Computed values

Calculations on GeSbCl in P2/m with r2SCAN+rVV10 yield an electron effective mass of 0.29 mₑ.